Simulation summary

compound  space group  theory  site-averaged Co spin moment m_s in atom-centred spheres [μB]
Co1 Cu2 O4  Fd-3m  r2SCAN  2.13